Calculated properties

At the HSE level, orthorhombic RbAuS (Cmcm) shows a calculated energy band gap of 2.9 eV.